Simulation summary

Compound; Space group; System; Functional; Result
body-centered cubic Mo; -; spin-orbit: if heavy; r²SCAN; electrical resistivity of a square nanowire 8 nm wide at room temperature (r2SCAN, with any SOC correction) 14.1 μΩ·cm
Ca3Ga4; Immm; -; r²SCAN; "electrical resistivity of a square nanowire 8 nm wide at room temperature (r2SCAN, with any SOC correction) 40.5 μΩ·cm; r2SCAN Drude scattering time τ of electrons at room temperature, including any SOC correction 8.5 fs; r2SCAN Ziman electron-phonon resistivity at 77 K, SOC-corrected where applicable 8.75 μΩ·cm; Drude plasma energy at the r2SCAN level, with any correction for the spin-orbit interaction 3.50 eV; phonon-limited TCR at room temperature (r2SCAN, including any SOC correction) 0.352 % per K; ρ_max/ρ_min over crystal directions 3.97"
In3LiMg2; P4/mmm; spin-orbit: if heavy; r²SCAN; electrical resistivity of a square nanowire 8 nm wide at room temperature (r2SCAN, with any SOC correction) 11.9 μΩ·cm
B2InMg2; P63/mmc; spin-orbit: if heavy; r²SCAN; electrical resistivity of a square nanowire 8 nm wide at room temperature (r2SCAN, with any SOC correction) 17.8 μΩ·cm
C2ScY2; P-3m1; spin-orbit: if heavy; r²SCAN; electrical resistivity of a square nanowire 8 nm wide at room temperature (r2SCAN, with any SOC correction) 44.9 μΩ·cm